Calculated properties

crystal & symmetry & method & cell volume [Å³] & number of atoms in the cell \\
\hline
Cu$_2$AgTaS$_2$Te$_2$ & P2 & PET-OMat-S (machine-learned potential) & 207.7 & 8 \\